Calculated properties

According to PBEsol+D3(BJ), Cu2Sb2Se5 (space group C2/m) (remark: doubtful: it includes the strain energy of another functional's geometry) has an E_f of -0.06 eV/atom.
At the r2SCAN+rVV10 level, C3H10N2TeZn (space group Pbcm, no. 57) shows an E_f of -0.26 eV/atom.
According to r²SCAN, Ni6MgP4 (space group P-6m2, no. 187) has an E_f of -0.54 eV/atom.
According to r2SCAN+U, SnScFe2O6 (space group P1, no. 1) has an E_f of -2.27 eV/atom.
According to PET-MAD-S 1.6 (machine-learned potential), Cu2Al2Te2SeS (space group P1) has an E_f of -0.63 eV/atom.
At the r²SCAN level, GaIn2CoLa6 (space group R-3, no. 148) shows an E_f of -0.38 eV/atom.
At the HSE06 level, Cu3LiNa2Si6 (space group R32, no. 155) (remark: doubtful: it includes the strain energy of another functional's geometry) shows an E_f of 0.23 eV/atom.
At the LDA level, Cs3P (space group P6/mmm, no. 191) shows an E_f of -0.16 eV/atom.